Computed values

At the GGA-PBEsol level, tetragonal ScAgSe<sub>2</sub> (P-42<sub>1</sub>m) shows an enthalpy of formation of -1.1 eV per atom.